r2SCAN with HSE06 band edges run on PtTl deposited on a-Al2O3 (remark: a learned potential made the glass; doubtful) finished: Schottky barrier height for holes = 4.14 eV
r2SCAN with HSE06 band edges run on ReW deposited on a-HfO2 (remark: a learned potential made the glass; doubtful) finished: Schottky barrier height for holes = 3.96 eV
r2SCAN with HSE06 band edges run on largely disordered aluminum deposited on a-HfO2, with 4.5 O/nm² at the interface (remark: a learned potential made the glass; doubtful) finished: Schottky barrier height for holes = 4.403 eV
r2SCAN with HSE06 band edges run on Sr3Si deposited on a-HfO2 (remark: a learned potential made the glass; doubtful) finished: Schottky barrier height for holes = 4.65 eV